First-principles data

LiVMoO6 in C2/m / r2SCAN+rVV10 / conventional cell volume (36 atoms): 429.5 Å³
La4N2SSe2 in C2/m / DFT-PBEsol / conventional cell volume: 422.9 Å³ / number of atoms in the cell: 18
Ca2Zn3S5 in I-4m2 / DFT-HSE06 / conventional cell volume: 477.6 Å³ / number of formula units Z: 2
AuSr3PO2 in Pmm2, No. 25 / DFT-r2SCAN / conventional cell volume (77 atoms): 1542 Å³
Li4CaEuSi2 in R-3m / r2SCAN+rVV10 / conventional cell volume (hexagonal axes): 430.8 Å³ / number of atoms in the cell: 24 / volume per atom: 17.95 Å³
SnAu3Sb3 in P-1, No. 2 / r2SCAN+rVV10 / conventional cell volume: 356.4 Å³ / number of formula units Z: 2
wurtzite cadmium telluride in P63mc, No. 186 / SCAN / conventional cell volume (Z = 2): 138.2 Å³
Ag5BiS4 in Cmc21 / DFT-PBEsol / conventional cell volume: 805.3 Å³ / number of formula units Z: 4
chalcopyrite zinc tin arsenide / DFT-HSE06 / conventional cell volume: 406.2 Å³ / number of formula units Z: 4
GeSi7 in P63mc, No. 186 / DFT-r2SCAN / conventional cell volume: 326.4 Å³ / number of formula units Z: 2 / volume per atom: 20.40 Å³
AuAgY in I4mm, No. 107 / DFT-r2SCAN / conventional cell volume: 126.0 Å³ / number of atoms in the cell: 6
SnRuSe in P21/c, No. 14 / DFT-r2SCAN / conventional cell volume: 244.0 Å³ / number of atoms in the cell: 12
Cd3CaF8 in Pm-3m, No. 221 / DFT-PBEsol / conventional cell volume: 158.0 Å³ / number of atoms in the cell: 12
Li11MgFe12Se12S12 in C2 / r2SCAN+rVV10 / conventional cell volume (96 atoms): 2021 Å³
MoTaN2 in Pmma, No. 51 / DFT-r2SCAN / conventional cell volume (Z = 2): 82.92 Å³ / volume per atom: 10.37 Å³
Ga4Al3As7 in R3 / DFT-r2SCAN / conventional cell volume (hexagonal axes): 958.5 Å³ / number of atoms in the cell: 42
Cd3MgTe4 in C2/m, No. 12 / DFT-PBEsol / conventional cell volume: 428.2 Å³ / number of atoms in the cell: 16
Nb3CsS6 in P-62m, No. 189 / DFT-r2SCAN / conventional cell volume (Z = 1): 262.6 Å³
Pt6PdCoSi4 in Pm, No. 6 / PET-OMat-S (machine-learned potential) / conventional cell volume (12 atoms): 174.6 Å³
CoSr3N3 in Cmcm, No. 63 / DFT-r2SCAN / conventional cell volume: 497.8 Å³ / number of atoms in the cell: 28
InAl5N2As4 in P3m1, No. 156 / DFT-r2SCAN / conventional cell volume: 230.4 Å³ / number of atoms in the cell: 12
Co8Mn4SiGe3 in Pm-3m, No. 221 / DFT-PBEsol / conventional cell volume: 178.4 Å³ / number of formula units Z: 1 / volume per atom: 11.15 Å³
InAlZnO4 in R3m / MACE-MPA-0+D3(BJ) (machine-learned potential) / conventional cell volume (hexagonal axes): 239.8 Å³ / number of atoms in the cell: 21 / volume per atom: 11.42 Å³
SnCoLi4O6 in C2, No. 5 / r2SCAN+U / conventional cell volume: 215.8 Å³ / number of formula units Z: 2 / volume per atom: 8.990 Å³